| Compound | Space group | Case | Theory | Remark | Result |
|---|---|---|---|---|---|
| K2NiF4-type Ba2ZrO4 | - | - | HSE06 | - | calculated energy band gap 4.6 eV |
| lithium yttrium double molybdate | I-4, tetragonal | - | r2SCAN | - | ab-plane effective electron mass 2.1 m0; c-axis electron effective mass 15 m0 |
| h-boron nitride | P6_3/mmc, hexagonal | O_{N} defect, under the most favorable growth conditions for the defect | r²SCAN+rVV10 with HSE06 band edges | further charges may be stable; The perfect crystal gains by a distortion that a defect or a carrier set off in another calculation, so it is probably unstable at 0 K, and these numbers are for the undistorted form | defect formation energy ΔH_D,q (q = +1, E_F = E_V) -1.64 eV |
| alpha-trisilicon tetranitride | - | As_{N} defect, on the 6c site with fractional coordinates (0.0, 0.69, 0.04) | r²SCAN with HSE06 band edges | further charges may be stable | FWHM at 300 K of the luminescence from electron capture by a centre of charge +1 0.61 eV |
| non-crystalline Al0.4Zr0.27Hf0.22Te0.11O1.8 | - | - | r²SCAN with HSE06's shift | a learned potential made the glass | calculated E_g (Tauc) 4.727 eV; index of refraction (n) for 633 nm light 1.994 |
| thallic iodate | R-3, rhombohedral | - | r²SCAN+rVV10 shifted to the HSE06 gap | - | long-wavelength index of refraction 2.10; high-frequency dielectric constant 4.42; optical constant n at 589 nm 2.18; static electronic birefringence 0.100; double refraction for 589 nm light 0.124; constringence 19 |
| B in place of Si at the interface of TiC(111) on 4H-SiC(0001) | - | 0.76×10¹⁴ per cm² | r2SCAN | the reference site may not be converged; an idealized interface; this method failed its lab check on Si and Ge | energy change on moving the dopant from bulk 4H-SiC to the interface -1.03 eV |
| CsLi2(OH)3 | P2_1/m, monoclinic | - | r2SCAN | - | root mean square displacement (RMSD) of O along the crystallographic a axis at 298 K 0.148 Å; rms displacement of O along the b axis at 298 K 0.120 Å; √⟨u_c²⟩ of O at 298 K 0.141 Å; root mean square displacement (RMSD) of H along the crystallographic a axis at 298 K 0.181 Å; rms displacement of H along the b axis at 298 K 0.199 Å; √⟨u_c²⟩ of H at 298 K 0.175 Å |
| dilithium cyanamide | I4/mmm, tetragonal | S_{N} defect | HSE06 | - | E(1+/0) - E_VBM 2.91 eV; E_CBM - E(1+/0) 1.98 eV; E(0/1-) - E_VBM 3.31 eV; E_CBM - E(0/1-) 1.58 eV |
| Fr2AgInBr6 | Fm-3m, cubic | - | r²SCAN+rVV10 | - | m*_DOS (electrons) 0.21 m0; effective density of states in the conduction band at 300 K 2.4e+18 cm⁻³; energy separation between the two lowest conduction bands 4.08 eV; effective mass of holes 0.66 m0; m*_DOS,h 4.0 m0; effective density of states in the valence band at 300 K 2e+20 cm⁻³ |
| MgWF6 | R-3 | - | r²SCAN+U | - | percent expansion of the a axis for 1% volume expansion 0.54; percent c-axis strain at 1% volumetric strain -0.07 |
| rock-salt yttrium monotelluride | Fm-3m, cubic | (110) facet, outermost layer YTe, subsurface YTe | r²SCAN+rVV10 | - | mean in-plane tensile surface stress 0.9 N/m |
| Ca2Pd2Bi | Fdd2, orthorhombic | - | r²SCAN, for the best-conducting or the mean polarisation | above a zero of ε1 at 0.20 eV that is too damped to count | lowest plasmon energy (best-conducting or mean polarization) 10.29 eV |
| Sn4Se3S | Cm | - | r2SCAN | - | lowest optical-branch frequency at the BZ center (negative for an imaginary mode) 16.55 cm^-1 |
| Ba2ScCmO6 | Fm-3m | - | r2SCAN | - | interband contribution to ε_2 at 3 eV 1.3; interband contribution to ε_2 at 5 eV 2.1 |
| Y3InGe | Fmm2, orthorhombic | - | r2SCAN | - | volume per atom 26 A^3/atom |